First-principles data

Calculations on orthorhombic Cl₄Rb₂Sr (Pbam) with r2SCAN meta-GGA yield a magnetic moment per formula unit of 0.00 μB. With r²SCAN+rVV10, we obtain for orthorhombic Ga₄NiRu₃ (Pmmm) a magnetic moment per formula unit of 0.00 μB. Calculations on KRu2P2 (I4/mmm) with r²SCAN+rVV10 yield a magnetic moment per formula unit of 0.00 μB. Calculations on rhombohedral BCa₂Ir (R3m) with optB86b-vdW yield a magnetic moment per formula unit of 0.00 μB. With r²SCAN+U, we obtain for cubic CoO₆Sr₂Ta (Fm3̄m) a magnetic moment per formula unit of 0.00 μB. Calculations on ScAg3GaBi3 (P63/mmc) with r²SCAN+rVV10 yield a magnetic moment per formula unit of 0.00 μB. With HSE06 hybrid DFT, we obtain for KIO4 (I41/a) a magnetic moment per formula unit of 0.00 μB. With r²SCAN+rVV10, we obtain for tetragonal scheelite BiVO4 (I41/a) a magnetic moment per formula unit of 0.00 μB. Calculations on EuSnSbO6 (P312) with r2SCAN meta-GGA yield a magnetic moment per formula unit of 6.00 μB. With r²SCAN+rVV10, we obtain for monoclinic BiCaI₃ (P2₁/m) a magnetic moment per formula unit of 0.00 μB. With DFT (PBE), we obtain for hexagonal BeLuSi (P6₃/mmc) a magnetic moment per formula unit of 0.00 μB. Calculations on rhombohedral Cu₅W (R32) with LAK (remark: another spin order may be lower) yield a magnetic moment per formula unit of 1.40 μB. With r2SCAN meta-GGA, we obtain for orthorhombic CsGaPdSe₃ (Cmcm) a magnetic moment per formula unit of 0.00 μB. Calculations on Mo2PtCo5 (Amm2) with DFT (PBEsol) (remark: another spin order may be lower) yield a magnetic moment per formula unit of 1.35 μB. Calculations on monoclinic Co₂F₆·3H₂O (Cm) with r²SCAN+rVV10 yield a magnetic moment per formula unit of 0.00 μB. Calculations on TaCoB (Pmmn) with r²SCAN+rVV10 yield a magnetic moment per formula unit of 0.00 μB. With r²SCAN+rVV10, we obtain for rhombohedral AgNbO₃ (R3c) a magnetic moment per formula unit of 0.00 μB. Calculations on trigonal AgAmP₂Zn (P3m1) with r2SCAN meta-GGA yield a magnetic moment per formula unit of 6.07 μB. Calculations on tetragonal Bi₂Ga₄NiPa₂ (I4/mmm) with r2SCAN meta-GGA yield a magnetic moment per formula unit of 0.00 μB. Calculations on orthorhombic AsBeGaTe (P222₁) with r²SCAN+rVV10 yield a magnetic moment per formula unit of 0.00 μB. With r²SCAN+rVV10, we obtain for zinc blende MnSe a magnetic moment per formula unit of 0.00 μB. Calculations on orthorhombic IrRu (Cmmm) with DFT (PBEsol) (remark: doubtful; another spin order may be lower) yield a magnetic moment per formula unit of 0.78 μB. Calculations on LuMn2Si2 (I4/mmm) with r2SCAN meta-GGA (remark: other calculations of this phase find no net moment) yield a magnetic moment per formula unit of 4.44 μB. With r2SCAN meta-GGA, we obtain for Ga2MoO6 (P42/mnm) a magnetic moment per formula unit of 0.00 μB. With rev-vdW-DF2, we obtain for Na2SeS4 (P21212) a magnetic moment per formula unit of 0.00 μB. Calculations on rhombohedral Fe₂LaO₆Pb (R32) with DFT (PBE) (remark: another spin order may be lower) yield a magnetic moment per formula unit of 6.66 μB. Calculations on hexagonal CuNaTe (P6₃/mmc) with r²SCAN+rVV10 yield a magnetic moment per formula unit of 0.00 μB. Calculations on tetragonal Mn₃O₂Ra₂Sb₂ (I4/mmm) with r2SCAN meta-GGA yield a magnetic moment per formula unit of 0.00 μB. With r2SCAN meta-GGA, we obtain for orthorhombic FeV₂ (Fmmm) (remark: doubtful; another spin order may be lower) a magnetic moment per formula unit of 0.82 μB. With r²SCAN+rVV10, we obtain for KTl2LaS3 (P21/m) a magnetic moment per formula unit of 0.00 μB. Calculations on cubic F₆InLiRb₂ (Fm3̄m) with HSE06 hybrid DFT yield a magnetic moment per formula unit of 0.00 μB. With r²SCAN+U, we obtain for monoclinic BrCaFeO₂ (C2/m) a magnetic moment per formula unit of 0.00 μB.